First-principles data

Mg2Zr2Zn (space group I4/mmm) by SG4 -> unit-cell volume 201.7 Å³, number of formula units Z 2
HfTiC2 (space group R-3m) by DFT (r2SCAN) -> unit-cell volume (hexagonal axes) 136.1 Å³, number of formula units Z 3